Crystal & Symmetry & System & Theory & Remark & Result \\
\hline
C14H13Cl2NO2S & P-1 & - & r2SCAN+rVV10 & - & energy above hull 249 meV/atom; cohesive energy 4.85 eV/atom; density 1.60 g/cm³ \\
AlCCr₂ & R3̄m & (112̄0) surface plane, t_film = 4.2 Å & r²SCAN & - & net magnetic moment 1.24 μB per atom \\
As₂Rh & P2₁/c & sulfur-on-arsenic substitution (S(As)), 4e site (0.16, 0.13, 0.82) & r2SCAN with HSE06 band edges & further charges may be stable & transition level above valence band (+1/0) 0.63 eV; transition level below conduction band (+1/0) 0.09 eV \\
O₃S₃Sc₄ & C2 & - & r²SCAN & - & mean electron effective mass 0.70 electron masses \\